First-principles data

Within HSE, FeHf₄ (I4/m) (at 6 GPa) is found to have a net spin moment of 0.01 Bohr magnetons per atom.